First-principles data

* tetragonal tantalum pentoxide [I4/mmm]: PET-OMat-S (machine-learned potential) unit cell volume 269.8 Å³, number of atoms in the cell 14